Calculated properties

r2SCAN meta-GGA run on amorphous SiO2/largely crystalline HfO2 with a layer of Be-Y oxide containing 50% Be and 50% Y (remark: a learned potential made the glass) finished: threshold shift = -0.148 V, added thickness = 1.806 Å, energy per cation from its crystalline oxide = 0.121 eV